DFT results

Crystal	Space group	Theory	Relaxation-time-normalized conductivity at room temperature (undoped, third-highest principal value) [×10¹⁸ per Ω m s]	Relaxation-time-normalized conductivity at 600 K (undoped, third-highest principal value) [×10¹⁸ per Ω m s]	Relaxation-time-normalized conductivity at 900 K (undoped, third-highest principal value) [×10¹⁸ per Ω m s]
InGa2Sb3	Cc	HSE06+SOC	0.00032	0.043	0.27